Computed values

formula; symmetry; method; result
Pt3Cu; Pmmm; PET-MAD-S 1.6 (machine-learned potential); volume of the conventional unit cell (4 atoms) 58.11 Å³
Sc2PN; R-3m; optB88-vdW; volume of the conventional unit cell (hexagonal axes, 12 atoms) 176.7 Å³
CaCo2O4; Pm; r2SCAN+rVV10; volume of the conventional unit cell (7 atoms) 74.13 Å³
CsZn2BO3Cl2; R32; r2SCAN+D3(BJ); "volume of the conventional unit cell (hexagonal axes) 615.5 Å³; number of formula units Z 3"
CaAu2O4; I4_1/a; r2SCAN+rVV10; "volume of the conventional unit cell 358.1 Å³; number of atoms in the cell 28; volume per atom 12.79 Å³"
Mn6Cu3Ga; P4/nmm; r2SCAN meta-GGA; "volume of the conventional unit cell 269.4 Å³; number of atoms in the cell 20"
Nd2MgN2Se; P6_3/mmc; r2SCAN meta-GGA; "volume of the conventional unit cell 219.6 Å³; number of atoms in the cell 12"
Sc4Hf2Tc3Al3; P-3m1; r2SCAN meta-GGA; volume of the conventional unit cell (12 atoms) 215.0 Å³